{"formula": "Hg₂P₃Cl", "sg": "C2/c, #15", "xc": "r2SCAN", "C11 [GPa]": 95.3, "C12 [GPa]": 61.3, "C13 [GPa]": 38.4, "C22 [GPa]": 95.4, "C23 [GPa]": 36.8, "C33 [GPa]": 71.6}
{"formula": "La2Zn3Al6", "sg": "P-62m", "xc": "r2SCAN", "average Bader volume per La atom [Å³]": 23.4, "average Bader volume per Zn atom [Å³]": 25.2}
{"formula": "HfPd₆Au₅", "sg": "Cmmm, #65", "xc": "r2SCAN", "L*": 80, "a* coordinate in CIELAB color space": 2, "CIELAB b*": -1, "colour coordinate C* (CIELAB)": 2}
{"formula": "Li₂Be₂SiS₅", "sg": "P1, #1", "case": "temperature: 300", "xc": "Boltzmann equation in PET-MAD, on a structure that the potential relaxed and DFT didn't", "off-diagonal share of the lattice thermal conductivity at 300 K in an MLIP-based BTE calculation [%]": 0.79, "relative contribution of four-phonon processes to the scattering of heat-carrying modes at 300 K, from the Boltzmann transport equation with a machine-learned potential [%]": 6.2, "κ-weighted median phonon MFP (MLIP, BTE, 300 K) [nm]": 99.8, "300 K lattice thermal conductivity (LTC) along a from the Peierls–Boltzmann equation using a machine-learned potential [W m⁻¹ K⁻¹]": 15.24, "b-axis lattice thermal conductivity at 300 K (machine-learned interatomic potential, phonon BTE) [W m⁻¹ K⁻¹]": 16.26, "lattice thermal conductivity along the c axis at 300 K (BTE, MLIP) [W m⁻¹ K⁻¹]": 15.65}
{"formula": "Zr₃Co₃Zn", "sg": "Cmcm, #63", "xc": "r2SCAN", "unscreened free-carrier plasma energy ħω_p [eV]": 3.26, "lowest of the three principal unscreened plasma energies [eV]": 2.28, "ħω of the lowest plasmon [eV]": 15.59, "Q_LSP (−ε′/ε″) at 633 nm": 0.02, "solar energy absorption of an opaque layer [%]": 39, "daylight transmittance of a 10 nm film [%]": 16}
{"formula": "Zn₂Ta₂O₇(2 1 0) surface", "sg": "Fd3̄m, #227", "xc": "r2SCAN", "γ_surf [J/m2]": 0.70}
{"formula": "MgScTiS4", "sg": "Imma", "case": "neutral Mg vacancy, 28-atom cell, from the pure elements", "xc": "PBEsol", "E_form [eV]": 1.81}
{"formula": "Sc₄Ir₂Cu", "sg": "R3̄m, #166", "xc": "r2SCAN", "interband ε2 at 3 eV": 11, "interband ε2 at 5 eV": 11}
{"formula": "W2Mo8Cr", "sg": "C2/m", "case": "(100) surface, 22.9 Å film", "xc": "MACE-MPA-0 (machine-learned potential)", "γ_surf [J/m2]": 3.50}
{"formula": "Eu₂HFCl₂", "sg": "P2₁/m, #11", "case": "2/2 SL", "xc": "SevenNet-0 (machine-learned potential)", "average volume per atom [Å³ per atom]": 19.4}
{"formula": "SrAg2AlSe4", "sg": "I222", "xc": "r2SCAN+rVV10", "interband ε2 at 3 eV": 3.8, "interband ε2 at 5 eV": 7.0}
{"formula": "Sr2CaHgHf2ZrTiO12", "sg": "P1", "xc": "r2SCAN", "incompressibility [GPa]": 156}
{"formula": "CaBiS2F", "sg": "P4/nmm", "xc": "r2SCAN and r2SCAN+rVV10", "largest ωLO among the polar modes [cm^-1]": 426}
{"formula": "RbLiH₂Br₂Cl₂", "sg": "C2, #5", "case": "under uniaxial strain of +1.2% in the [010] direction", "xc": "PBEsol", "calculated electronic band gap [eV]": 4.66}
{"formula": "NdNi₃Ga₂", "sg": "P6̄2m, #189", "xc": "r2SCAN", "incompressibility [GPa]": 122}
{"formula": "C₁₄H₂₆N₂O₁₂Zn", "sg": "P1̄, #2", "case": "free holes", "xc": "r2SCAN + SOC", "remark": "The holes are so heavy that they may hop rather than move in bands, which the calculation assumes", "Seebeck coefficient at 300 K and a carrier concentration of 1e+18 cm⁻³ [μV/K]": 686, "Seebeck coefficient at 300 K and a carrier concentration of 1e+19 cm⁻³ [μV/K]": 488, "Seebeck coefficient at 300 K and a carrier concentration of 1e+20 cm⁻³ [μV/K]": 289, "Seebeck coefficient at 300 K and a carrier concentration of 1e+21 cm⁻³ [μV/K]": 80}
{"formula": "PbBiFeMoO₆F", "sg": "Cc, #9", "xc": "r2SCAN+rVV10", "mass per unit volume [g/cc]": 7.43, "ΔE vs. competing phases [meV/atom]": 236, "crystal binding energy relative to isolated atoms [eV per atom]": 4.81}
{"formula": "LaYCo", "sg": "Immm", "case": "-0.8% uniaxial strain along [100]", "xc": "r2SCAN", "lowest optical-branch frequency at the BZ center (negative for an imaginary mode) [cm^-1]": 56.07}
{"formula": "Co₅Si₉P", "sg": "P1̄, #2", "xc": "r2SCAN", "average volume per atom [Å³ per atom]": 12.4}
{"formula": "ScCl3", "sg": "R-3", "xc": "rev-vdW-DF2", "net magnetic moment μ [μB per atom]": 0.00}
{"formula": "SrCu2Zn", "sg": "R-3m", "xc": "r2SCAN", "width of the hyperbolic region [eV]": 0.00, "absorptive part ε2 of the interband dielectric function averaged from 800 to 2500 nm": 24}
{"formula": "Fe₂Pd₂Au", "sg": "C2/m, #12", "xc": "r2SCAN", "Fe 3d electron count per atom (filled states)": 6.5, "Fe 3d-band center vs. EF (occupied states) [eV]": -3.48, "Pd 4d electron count per atom (filled states)": 9.4, "Pd 4d-band center vs. EF (occupied states) [eV]": -3.23, "Au 5d electron count per atom (filled states)": 9.7, "Au 5d-band center vs. EF (occupied states) [eV]": -5.02}
{"formula": "Cs₂TcCl₅F", "sg": "I4mm, #107", "xc": "HSE06", "calculated electronic band gap [eV]": 3.41}
{"formula": "NbMnSi(202̄1) surface", "sg": "P6̄2m, #189", "xc": "r2SCAN", "γ_surf [J/m2]": 2.14}
{"formula": "interface between Bi(0001) and rutile-structured SnO₂(100)", "xc": "r2SCAN+rVV10", "remark": "this method failed a lab check: a work of adhesion's change between two substrates", "W_sep [J/m2]": 0.52, "adhesion energy Wad (capped at twice the metal's surface energy) [J/m2]": 0.52, "Young's contact angle [deg]": 48}
{"formula": "CaY₂Pt₂Au", "sg": "I4mm, #107", "xc": "r2SCAN", "lowest optical-branch frequency at the BZ center (negative for an imaginary mode) [cm^-1]": 39.89}
{"formula": "SrCu₃O₄", "sg": "Cmmm, #65", "xc": "r2SCAN shifted to the HSE06 gap", "direct optical absorption onset E_onset at 1 μm⁻¹ [eV]": 3.36, "calculated onset–gap separation (E_onset − E_gap) [eV]": 0.57, "direct optical absorption onset E_onset at 10 μm⁻¹ [eV]": 3.36, "direct absorption coefficient at 589 nm [per μm]": 0.00, "ideal PCE at 0.5 μm absorber thickness (direct transitions only) [%]": 1.6}
{"formula": "amorphous Fe₇₁B₂₂C₇", "xc": "r2SCAN", "remark": "a learned potential made the glass", "vibrational specific heat (harmonic, T = 100 K) [kJ/(kg K)]": 0.234, "vibrational specific heat (harmonic, T = 150 K) [kJ/(kg K)]": 0.341, "vibrational specific heat (harmonic, T = 200 K) [kJ/(kg K)]": 0.410, "vibrational specific heat (harmonic, T = 250 K) [kJ/(kg K)]": 0.455, "vibrational specific heat (harmonic, T = 300 K) [kJ/(kg K)]": 0.485, "vibrational specific heat (harmonic, T = 400 K) [kJ/(kg K)]": 0.522}
{"formula": "Sr₂ZnSn₃", "sg": "Cm, #8", "xc": "r2SCAN", "average Bader volume per Sr atom [Å³]": 21.7, "average Bader volume per Zn atom [Å³]": 25.1, "average Bader volume per Sn atom [Å³]": 38.2}
{"formula": "Cs₃KH₄", "sg": "Cmmm, #65", "xc": "r2SCAN+rVV10 shifted to the HSE06 gap", "direct optical absorption onset E_onset at 1 μm⁻¹ [eV]": 3.22, "calculated onset–gap separation (E_onset − E_gap) [eV]": 0.21, "direct optical absorption onset E_onset at 10 μm⁻¹ [eV]": 4.03, "direct absorption coefficient at 589 nm [per μm]": 0.00, "ideal PCE at 0.5 μm absorber thickness (direct transitions only) [%]": 2.9}
{"formula": "VGaO₃", "sg": "P6₃/mmc, #194", "xc": "r2SCAN", "formation energy per atom [eV per atom]": -2.28}
{"formula": "MgRuO₄", "sg": "P2/c, #13", "case": "at 300 kelvin", "xc": "r2SCAN", "median mean free path (MFP) of heat-conducting phonons [nm]": 24, "median vg of heat-carrying phonons [km/s]": 3.4, "median relaxation time τ of the heat carriers [ps]": 6.4}